Computed values

Pt2Ni3 in I4/mmm / r²SCAN + spin-orbit coupling / MCA energy 0.22 meV per magnetic atom / dimensionless magnetic hardness (κ) 2.64 / theoretical limit of the magnetic energy product (BH)_max 61 kJ/m³ / μ₀M_spin 0.55 T
FeClF6 in P21 / r²SCAN + spin-orbit coupling / MCA energy 0.012 meV per magnetic atom